Simulation summary

Task: estimate the r²SCAN+rVV10 result for monoclinic NaTl₂NpCl₈ (P2/m).
Answer: minimum neptunium–chlorine bond distance d_min 2.59 Å, minimum sodium–chlorine bond distance d_min 2.74 Å and minimum thallium–chlorine bond distance d_min 2.80 Å

Task: estimate the r²SCAN + spin-orbit coupling result for electrons in KBe2(BO3)F2 (R32).
Answer: 600 K Seebeck coefficient when doped to 1e+18 carriers per cubic centimeter -515 μV/K, 600 K Seebeck coefficient when doped to 1e+19 carriers per cubic centimeter -319 μV/K and 600 K Seebeck coefficient when doped to 1e+20 carriers per cubic centimeter -140 μV/K

Task: estimate the DFT (PBEsol) result for BeAg2TiS4 (I-42m).
Answer: mean atomic volume 20 Å³ per atom

Q: What does r²SCAN+rVV10 with HSE06 band edges give for Sc_Mg in NiAs-type magnesium telluride (P6₃/mmc) (in the growth limit that most favours this defect)?
A: The formation energy (charge +1, Fermi level at VBM) is -1.35 eV and the formation energy (charge 0, Fermi level at VBM) is 0.15 eV.